Calculated properties

r²SCAN+rVV10 with HSE06 band edges predicts that YPO<sub>4</sub>(110) contacted by Cu<sub>3</sub>Al(100) (remark: this method failed a lab check: a barrier's change between two metals on one substrate) has an electron barrier of 3.05 eV and a hole barrier of 4.82 eV.